First-principles data

Task: estimate the HSE12s result for tetragonal Ti3NbMoSi3 (P4mm).
Answer: computed E_g 0.00 eV